Computed values

TlHgSbS3 [P2_1/m, No. 11] | HSE06 hybrid DFT | computed E_g: 1.50 eV
Mg5Au3Sn [P6_3/mcm, No. 193] | r2SCAN meta-GGA | computed E_g: 0.00 eV